First-principles data

[r2SCAN+rVV10] Mo2SSe3 (Cm), sheet, 3 layers (remark: doubtful): surface ionization energy = 4.81 eV
[r2SCANh] SrAlHO2 (Ima2): V/N = 11.0 Å³/atom
[r2SCAN+rVV10] RhSr2H5 (#107): formation enthalpy = -0.67 eV per atom
[r2SCAN+rVV10] GaTeI (P3m1): electron effective mass = 0.18 m0
[HSE06] Cd2LaNaO4 (#10): magnetic moment = 0.00 μB per atom
[PBEsol] Os2PaB2 (#70): crystal density = 14.71 g/cm3, total density of states (TDOS) at EF = 0.85 per eV per atom
[MACE-MPA-0 (machine-learned potential)] Ga2Mn3V3N2 (#115), -1% biaxial strain in the (110) plane: strain energy per atom = 2.025 meV per atom, mean in-plane normal stress in the tension-positive convention = -2.713 GPa
[HSE06@PBE] CdZnS2 (#115): calculated bandgap = 2.52 eV
[r2SCAN] Zn2Rh (#62): calculated bandgap = 0.00 eV
[PET-OMAD-S (machine-learned potential)] zirconium carbide (#225), on the lattice of TaC (remark: without LO-TO splitting): highest-frequency Γ mode without LO–TO splitting = 567 cm⁻¹
[PBE0] ZnKSb (#187): calculated bandgap = 1.99 eV
[r2SCAN+D4] rhombohedral germanium telluride: E_exf = 21.6 meV/Å²
[r2SCAN] Y7Ca3Si6 (#189): V/N = 25.6 Å³/atom
[r2SCAN] barium fluoroiodide (#62): ion-clamped dielectric constant = 3.18, minimum optical vibrational frequency = 36 cm⁻¹, maximum phonon frequency ω_max = 312 cm⁻¹
[r2SCAN] CdPd2Sr2 (#71): crystal density = 6.54 g/cm3, decomposition energy (negative if stable) = -12 meV per atom, cohesive energy Ec = 3.18 eV per atom, total density of states (TDOS) at EF = 0.45 per eV per atom
[r2SCAN] NiAs-type CuSn: a = 4.143 Å, lattice parameter c = 5.004 Å; vs measured: a = 4.198, c = 5.096 Å (NiAs type)